formula & symmetry & functional & result & observed \\
\hline
Rh$_{4}$IrPt$_{5}$ & P$\bar{1}$, triclinic & r²SCAN & distance to the convex hull 26 meV atom⁻¹; cohesive energy of the solid 5.74 eV atom⁻¹; density of states at the Fermi level 1.49 per eV per atom; bare electronic specific heat coefficient γ 35.0 mJ/(mol K²); theoretical density 18.03 g/cm^3; formation energy per atom including spin-orbit coupling -0.020 eV atom⁻¹ & - \\
Hf$_{2}$ZrPd$_{3}$ & P4/mmm, tetragonal & r²SCAN & distance to the convex hull 75 meV atom⁻¹; cohesive energy of the solid 5.73 eV atom⁻¹; density of states at the Fermi level 0.78 per eV per atom; bare electronic specific heat coefficient γ 10.98 mJ/(mol K²); theoretical density 11.52 g/cm^3; formation energy per atom including spin-orbit coupling -0.610 eV atom⁻¹ & - \\
MgNi$_{9}$In$_{2}$ & R$\bar{3}$m, rhombohedral & r²SCAN & distance to the convex hull 91 meV atom⁻¹; cohesive energy of the solid 4.06 eV atom⁻¹; density of states at the Fermi level 0.74 per eV per atom; bare electronic specific heat coefficient γ 21.0 mJ/(mol K²); theoretical density 8.35 g/cm^3 & - \\
Y$_{5}$AgZn$_{4}$ & P4/mmm, tetragonal & r²SCAN & distance to the convex hull 0.0 meV atom⁻¹; cohesive energy of the solid 3.31 eV atom⁻¹; density of states at the Fermi level 0.87 per eV per atom; bare electronic specific heat coefficient γ 20.6 mJ/(mol K²); theoretical density 5.91 g/cm^3 & - \\
Co$_{2}$Al$_{5}$ with Fe substituted for 2 of the 8 Co atoms and Ga for 2 of the 20 Al atoms & - & r²SCAN & excess volume relative to the pure elements -7.72 %; enthalpy of formation -0.348 eV/atom; formation energy relative to competing phases 0.0029 eV/atom & - \\
CaPdGa$_{3}$ & I4mm, tetragonal & r²SCAN & distance to the convex hull 37 meV atom⁻¹; cohesive energy of the solid 3.56 eV atom⁻¹; density of states at the Fermi level 0.37 per eV per atom; bare electronic specific heat coefficient γ 4.40 mJ/(mol K²); theoretical density 6.14 g/cm^3 & - \\
YNi4P2 & P42/mnm & PBEsol+DMFT & Sommerfeld coefficient γ 13.678 mJ/(mol K²) & - \\
Pd$_{14}$ZnAl & P4/mmm, tetragonal & r²SCAN & distance to the convex hull 10 meV atom⁻¹; cohesive energy of the solid 4.16 eV atom⁻¹; density of states at the Fermi level 1.12 per eV per atom; bare electronic specific heat coefficient γ 42.4 mJ/(mol K²); theoretical density 11.17 g/cm^3 & - \\
Pd$_{8}$AgGa$_{2}$ & C2/m, monoclinic & r²SCAN & distance to the convex hull 19 meV atom⁻¹; cohesive energy of the solid 4.13 eV atom⁻¹; density of states at the Fermi level 0.47 per eV per atom; bare electronic specific heat coefficient γ 12.1 mJ/(mol K²); theoretical density 11.07 g/cm^3 & - \\
CuSn & P6$_{3}$/mmc, hexagonal & a learned potential, quasi-harmonic to first order, at constant pressure, without any electrons' part, on a structure that the potential relaxed and DFT didn't & molar heat capacity C$_{p}$ at 300 K using a machine-learning force field 49.6 J/(mol K) & - \\
La$_{6}$RhIr$_{2}$Pt & R3, rhombohedral & r²SCAN & distance to the convex hull 35 meV atom⁻¹; cohesive energy of the solid 5.69 eV atom⁻¹; density of states at the Fermi level 0.65 per eV per atom; bare electronic specific heat coefficient γ 15.2 mJ/(mol K²); theoretical density 8.28 g/cm^3; formation energy per atom including spin-orbit coupling -0.762 eV atom⁻¹ & - \\
Be$_{2}$SiO$_{4}$ & I$\bar{4}$2d, tetragonal & r2SCAN, harmonic, at constant volume & isochoric heat capacity at 298 K from r2SCAN harmonic lattice dynamics 94.5 J/(mol K) & Be2SiO4 (R-3): heat capacity 95.563 J/(mol K) (single crystal, 298.15 K, low-temperature calorimetry) \\